## TaRhSi [Pnma]
r²SCAN, with independent particles results
imaginary refractive index k of the film at 365 nm: 2.70
365 nm refractive index (RI) of the film: 3.00

## Ti₅Al₂Sn [I4/mcm], Mössbauer signal from 119Sn nuclei
DFT (r2SCAN) results
δ_IS (Sn, rel. to CaSnO₃ or SnO₂): 1.65 mm/s
quadrupolar splitting for Sn: -0.18 mm/s
V_zz at the Sn nucleus: 2.09 ×10²¹ V/m²
tin electric field gradient (EFG) asymmetry parameter: 0.41

## Cs₂TlCl₃ [Immm], +1.5% equibiaxial strain in (001)
SCAN+rVV10 results
atomic volume: 38.6 A^3/atom

## ordered Mg₀.₇₅Zn₀.₂₅Se [P-43m]
r²SCAN+rVV10 results
selenium electric field gradient (EFG) asymmetry parameter: 0.00

## YSnF₇(10-1) surface [P2₁], against: CdTe
HSE06, as a correction to r²SCAN+rVV10 results
remark: the crystal distorts in a learned potential
surface HSE06 ionisation potential (IP): 11.71 eV
surface EA (HSE06): 4.49 eV

## Cs₂KUTe₄ [P2/m]
r²SCAN+rVV10 results
average Bader volume of Cs: 42.3 Å³
average Bader volume of K: 21.8 Å³
average Bader volume of U: 22.8 Å³
average Bader volume of Te: 53.0 Å³

## BiXeF₉ [P-1]
r²SCAN+rVV10 results
electron density-of-states effective mass: 3.7 m₀
300 K effective density of conduction-band states N_C: 1.8e+20 cm⁻³
spacing of the two lowest CBs: 0.24 eV
hole effective mass m_h*: 18 m₀
effective hole mass for density of states calculations: 17 m₀
effective density of states for holes at T = 300 K: 1.8e+21 cm⁻³

## ZrS₃ (001)/CdTe (110) junction
r²SCAN+rVV10 results
separation work: 0.200 J/m2
minimum distance across the interface d_min: 3.73 Å
dipole potential step across the interface: -0.0471 eV

## Y₃Te₄ [C2/m]
r²SCAN+rVV10 results
DOS at E_F: 0.31 per eV per atom

## Co₃Ni [Pmm2]
DFT (r2SCAN) results
ħω_p: 6.69 eV
r.m.s. Fermi speed: 4.75 ×10⁵ m/s
ρ_0 × λ: 7.15 ×10⁻¹⁶ Ω m²
minimum plasma energy ħω_p: 6.36 eV
highest plasma frequency ω_p in any direction: 7.11 eV
ρ_0λ along the best axis: 6.08 ×10⁻¹⁶ Ω m²

## CaY2Te4 [Imma]
r²SCAN+rVV10 results
Ca a-axis RMS displacement at 298 K: 0.105 Å
root mean square displacement (RMSD) of Ca along the crystallographic b axis at 298 K: 0.111 Å
rms vibrational amplitude of calcium in the c direction at 298 K: 0.110 Å
Y a-axis RMS displacement at 298 K: 0.099 Å
root mean square displacement (RMSD) of Y along the crystallographic b axis at 298 K: 0.108 Å
rms vibrational amplitude of yttrium in the c direction at 298 K: 0.102 Å

## BaNd₂MnS₅ [I4/mcm]
DFT (r2SCAN) results
shortest Mn–S bond length: 2.33 Å
shortest Nd–S bond length: 2.79 Å
shortest Ba–S bond length: 3.41 Å